Calculated properties

A nitrogen-on-oxygen substitution (N(O)) in BaOHI [Pnma] was studied in DD-RSH-CAM, where its transition level above valence band (+3/+2) equals 0.20 eV, its transition level below conduction band (+3/+2) equals 6.41 eV, its transition level above valence band (+2/+1) equals 1.55 eV, its transition level below conduction band (+2/+1) equals 5.06 eV, its transition level above valence band (+1/0) equals 2.51 eV and its transition level below conduction band (+1/0) equals 4.10 eV.

Within HSE, a vacant copper site (Va(Cu)) in AlCuGeS4 [I-4] is found to have a transition level above valence band (0/-1) of 0.24 eV and a transition level below conduction band (0/-1) of 2.73 eV.

Ca vacancy in CaAg2SiSe4 [I222] was studied in HSE, where its transition level above valence band (0/-1) equals 0.02 eV, its transition level below conduction band (0/-1) equals 0.78 eV, its transition level above valence band (-1/-2) equals 0.08 eV and its transition level below conduction band (-1/-2) equals 0.73 eV.

Within DD-RSH-CAM, N vacancy in Mg3BN3 [P63/mmc] (site 2c at 1/3 2/3 0.25) (remark: further charges may be stable) is found to have a transition level above valence band (+2/+1) of 1.03 eV, a transition level below conduction band (+2/+1) of 2.51 eV, a transition level above valence band (+1/0) of 3.47 eV and a transition level below conduction band (+1/0) of 0.07 eV.

Within DD-RSH-CAM, a silicon-on-zirconium substitution (Si(Zr)) in m-ZrO2 (remark: further charges may be stable) is found to have a transition level above valence band (+2/0) of 2.09 eV, a transition level below conduction band (+2/0) of 4.19 eV, a transition level above valence band (0/-1) of 5.10 eV and a transition level below conduction band (0/-1) of 1.17 eV.

Within r2SCAN with HSE06 band edges, a vacant strontium site (Va(Sr)) in CaSr2O3 [P-3m1] is found to have a transition level above valence band (-1/-2) of 1.30 eV and a transition level below conduction band (-1/-2) of 3.57 eV.

Within HSE, a gallium-on-tin substitution (Ga(Sn)) in SnS2 [Fd-3m] is found to have a transition level above valence band (+1/-1) of 0.72 eV and a transition level below conduction band (+1/-1) of 1.35 eV.

Within r2SCAN+rVV10 with HSE06 band edges, interstitial hydrogen (H(i)) in 3R-MoSeS is found to have a transition level above valence band (+1/0) of 0.94 eV, a transition level below conduction band (+1/0) of 0.43 eV, a transition level above valence band (0/-1) of 1.29 eV and a transition level below conduction band (0/-1) of 0.07 eV.

Nb on Hf's site in Cu2HfTe3 [C2/m] was studied in r2SCAN with HSE06 band edges, where its transition level above valence band (+1/0) equals 0.16 eV and its transition level below conduction band (+1/0) equals 0.39 eV.

Br on S's site in TlSbP2S6 [P21] (site 2a at 0.33 0.42 0.0) was studied in r2SCAN+rVV10 with HSE06 band edges, where its transition level above valence band (+1/-1) equals 1.52 eV and its transition level below conduction band (+1/-1) equals 1.11 eV.

A chromium-on-zinc substitution (Cr(Zn)) in BaZn2As2O8 [P2_1/c] (Wyckoff 4e, x = 0.08, y = 0.69, z = 0.06) was studied in r2SCAN with HSE06 band edges (remark: further charges may be stable), where its transition level above valence band (0/-1) equals 4.08 eV, its transition level above valence band (-1/-2) equals 4.41 eV and its transition level below conduction band (-1/-2) equals 0.78 eV.

Within r2SCAN+rVV10 with HSE06 band edges, an arsenic-on-tin antisite (As(Sn)) in Sn2Ca5As6 [Pbam] is found to have a transition level above valence band (+1/0) of 0.28 eV, a transition level below conduction band (+1/0) of 0.52 eV, a transition level above valence band (0/-1) of 0.50 eV and a transition level below conduction band (0/-1) of 0.30 eV.

Within r2SCAN+rVV10 with HSE06 band edges, F on Te's site in wurtzite ZnTe [P63mc] is found to have a transition level above valence band (+1/-1) of 1.21 eV and a transition level below conduction band (+1/-1) of 1.13 eV.

Interstitial hydrogen (H(i)) in ordered GaAs0.875P0.125 [F-43m] was studied in r2SCAN with HSE06 band edges, where its transition level above valence band (+1/-1) equals 0.91 eV and its transition level below conduction band (+1/-1) equals 0.58 eV.

Interstitial hydrogen (H(i)) in YPS [Pnma] was studied in r2SCAN with HSE06 band edges, where its transition level above valence band (+1/0) equals 0.89 eV and its transition level below conduction band (+1/0) equals 0.02 eV.

A carbon-on-arsenic substitution (C(As)) in Ga4HgAs4Se [R3m] (on the 3a site, fractional coordinates 0, 0, 0.85) was studied in HSE, where its transition level above valence band (0/-1) equals 0.02 eV and its transition level below conduction band (0/-1) equals 0.96 eV.

Within HSE, interstitial copper (Cu(i)) in β-K2CO3 is found to have a transition level above valence band (+1/-1) of 3.87 eV and a transition level below conduction band (+1/-1) of 1.92 eV.

A vacant fluorine site (Va(F)) in Li2B6O9F2 [Cc] (on the 4a site, fractional coordinates 0.27, 0.36, 0.15) was studied in HSE (remark: further charges may be stable), where its transition level above valence band (+1/0) equals 6.05 eV, its transition level below conduction band (+1/0) equals 2.07 eV, its transition level above valence band (0/-1) equals 7.18 eV and its transition level below conduction band (0/-1) equals 0.94 eV.

Within DD-RSH-CAM, a lithium-on-lanthanum antisite (Li(La)) in La5Li5Si4N12 [P-4b2] (Wyck. 2d, x/a = 0, y/b = 0.5, z/c = 0.5) is found to have a transition level above valence band (+3/+2) of 0.39 eV, a transition level below conduction band (+3/+2) of 3.61 eV, a transition level above valence band (+2/+1) of 0.94 eV, a transition level below conduction band (+2/+1) of 3.05 eV, a transition level above valence band (+1/-1) of 1.07 eV and a transition level below conduction band (+1/-1) of 2.92 eV.

Interstitial hydrogen (H(i)) in ordered Hf0.25Ti0.75O2 [P-1] was studied in HSE, where its transition level above valence band (+1/0) equals 3.35 eV and its transition level below conduction band (+1/0) equals 0.71 eV.

F on O's site in Ba2MgSi2O7 [P-421m] (site 4e at 0.36 0.86 0.75) was studied in HSE, where its transition level above valence band (+1/-1) equals 4.85 eV and its transition level below conduction band (+1/-1) equals 1.42 eV.

Within r2SCAN with HSE06 band edges, O vacancy in breyite (CaSiO3) [P-1] (site 2i at 0.41 0.38 0.41) (remark: further charges may be stable) is found to have a transition level above valence band (+2/0) of 3.20 eV and a transition level below conduction band (+2/0) of 3.39 eV.

Within HSE, a titanium interstitial (Ti(i)) in baddeleyite-type TiO2 (remark: further charges may be stable) is found to have a transition level above valence band (+4/+3) of 2.14 eV, a transition level below conduction band (+4/+3) of 1.70 eV, a transition level above valence band (+3/+2) of 2.80 eV, a transition level below conduction band (+3/+2) of 1.03 eV, a transition level above valence band (+2/+1) of 3.11 eV and a transition level below conduction band (+2/+1) of 0.73 eV.

Within r2SCAN with HSE06 band edges, Sn vacancy in Ag2MgSnS4 [I-4] is found to have a transition level above valence band (-1/-2) of 1.52 eV and a transition level below conduction band (-1/-2) of 0.41 eV.

F on O's site in Pb2B2O5 [P1] (site 1a at 0.9 0.43 0.41) was studied in r2SCAN with HSE06 band edges (remark: further charges may be stable), where its transition level above valence band (+1/-1) equals 3.07 eV and its transition level below conduction band (+1/-1) equals 0.69 eV.

Mg vacancy in MgAl2S4 [R-3m] was studied in HSE (remark: further charges may be stable), where its transition level above valence band (+2/0) equals 0.43 eV, its transition level below conduction band (+2/0) equals 2.56 eV, its transition level above valence band (0/-2) equals 1.18 eV and its transition level below conduction band (0/-2) equals 1.80 eV.

An oxygen-on-sulfur substitution (O(S)) in Rb2S2 [P-62m] (Wyckoff 2e, x = 0, y = 0, z = 0.32) was studied in r2SCAN+rVV10 with HSE06 band edges, where its transition level above valence band (+1/0) equals 0.89 eV and its transition level below conduction band (+1/0) equals 1.78 eV.

Within r2SCAN with HSE06 band edges, a carbon-on-arsenic substitution (C(As)) in chalcopyrite GaAs0.5P0.5 is found to have a transition level above valence band (0/-1) of 0.04 eV and a transition level below conduction band (0/-1) of 2.02 eV.

A scandium interstitial (Sc(i)) in Nb3Sc11O24 [P1] was studied in r2SCAN with HSE06 band edges (remark: further charges may be stable), where its transition level above valence band (+3/+2) equals 3.68 eV and its transition level above valence band (+2/+1) equals 4.26 eV.

Within HSE, Ga on Ge's site in Ge7Si9 [Pm] (site 1a at 0.63 0 0.63) is found to have a transition level above valence band (0/-1) of 0.02 eV and a transition level below conduction band (0/-1) of 0.97 eV.

An oxygen-on-nitrogen substitution (O(N)) in GaLa2N3 [C2/c] (8f site at (0.17, 0.32, 0.37)) was studied in r2SCAN with HSE06 band edges, where its transition level above valence band (+1/-1) equals 2.47 eV.

Interstitial hydrogen (H(i)) in ordered AgInSe1.5S0.5 [C2] was studied in r2SCAN+rVV10 with HSE06 band edges, where its transition level above valence band (+1/0) equals 1.15 eV and its transition level below conduction band (+1/0) equals 0.01 eV.